DFT results

Within PBEsol, Ti2GaN (space group R-3m) is found to have a unit cell volume (hexagonal axes) of 152.3 Å³, a number of atoms in the cell of 12 and a volume per atom of 12.69 Å³.

Within r2SCAN+U, Sr6BiFe(BO3)6 (space group R-3) is found to have a conventional cell volume (hexagonal axes) of 1205 Å³, a number of atoms in the cell of 96 and a volume per atom of 12.55 Å³.